With r²SCAN, we obtain for rhombohedral SrTc2O8 (No. 148) a ΔHf of -1.97 eV per atom.